DFT results

## Ga5C3N (P63mc)
DFT-PBEsol results
volume of the unit cell: 218.1 Å³
number of formula units Z: 2
volume per atom: 12.12 Å³

## ScBe₂F₇ (C2, No. 5)
DFT (r2SCAN) results
volume of the unit cell: 248.2 Å³
number of formula units Z: 2

## C14H8Cl5O3PS (P-1)
r²SCAN+rVV10 results
volume of the unit cell (Z = 2): 870.4 Å³
volume per atom: 13.60 Å³

## CdLi₂I₄ (Cmmm, No. 65)
DFT (r2SCAN) results
volume of the unit cell (Z = 2): 445.7 Å³
volume per atom: 31.84 Å³

## Cd₂AsCl (P3m1, No. 156)
MACE-MPA-0+D3(BJ) (machine-learned potential) results
remark: doubtful: it relaxed to a cell whose proportions differ from the given one's by over 8%
volume of the unit cell: 111.4 Å³
number of atoms in the cell: 4
volume per atom: 27.84 Å³

## Ru2CoIrSi8 (R3m)
PET-MAD-S 1.6 (machine-learned potential) results
volume of the unit cell (hexagonal axes): 520.8 Å³
number of formula units Z: 3

## C₁₂H₄N₂O₂ (P1̄, No. 2)
rVV10 results
volume of the unit cell (Z = 2): 431.1 Å³

## scandium carbodiimide (R3̄c, No. 167)
hybrid DFT (HSE06) results
volume of the unit cell (hexagonal axes): 894.3 Å³
number of formula units Z: 6

## MoTaS₃Te (P3m1, No. 156)
DFT (LDA) results
volume of the unit cell (6 atoms): 114.1 Å³

## calcium metatantalate (P4/mmm, No. 123)
revTPSS results
volume of the unit cell: 122.7 Å³
number of atoms in the cell: 9

## alpha-caesium chloride (Pm3̄m, No. 221)
DFT (r2SCAN) results
volume of the unit cell (Z = 1): 70.53 Å³

## CsRb₄H₅ (R3̄m, No. 166)
TM results
volume of the unit cell (hexagonal axes): 807.8 Å³
number of atoms in the cell: 30